Calculated properties

Calculations on La2SbSe (P4/mmm) with PET-OMat-S (machine-learned potential) yield a ΔE relative to the R-3m configuration of 17.40 meV atom⁻¹.